r2SCAN meta-GGA gives La3CoGe2 in Pnma a unit cell volume of 629.3 Å³, a number of formula units Z of 4 and a volume per atom of 26.22 Å³.
PET-OMAD-S (machine-learned potential) gives Ga₂AlP₂N in No. 8 a volume of the unit cell (12 atoms) of 200.5 Å³.
SevenNet-0 (machine-learned potential) predicts that HfZrSnSiO₈ in No. 47 has a cell volume V of 140.4 Å³ and a number of formula units Z of 1.
MS-PBEl gives SrZnSi in P63/mmc a unit cell volume (6 atoms) of 145.7 Å³.
r2SCAN meta-GGA predicts that CaMg₅La₄ in No. 10 has a unit-cell volume of 306.9 Å³ and a number of atoms in the cell of 10.
DFT (PBE) gives CaMgNH in I41md a unit cell volume (Z = 4) of 217.7 Å³ and a volume per atom of 13.60 Å³.
r2SCAN meta-GGA gives AgNb₂O₆ in No. 14 a volume of the conventional unit cell of 223.6 Å³ and a number of atoms in the cell of 18.
HSE06 hybrid DFT gives MgHg3S4 in P3m1 a cell volume (8 atoms) of 201.2 Å³ and a volume per atom of 25.15 Å³.
PET-OMat-S (machine-learned potential) predicts that Rb₂KInI₃Br in No. 6 has a unit cell volume of 374.6 Å³ and a number of formula units Z of 1.
DFT (PBEsol) predicts that aluminium (Al) in No. 225 has a cell volume of 64.74 Å³ and a number of atoms in the cell of 4.
vdW-DF-cx gives zincblende gallium bismide a unit cell volume (Z = 4) of 263.1 Å³.
BEEF-vdW gives LaPdHgGa2 in F222 a volume of the unit cell (20 atoms) of 439.4 Å³.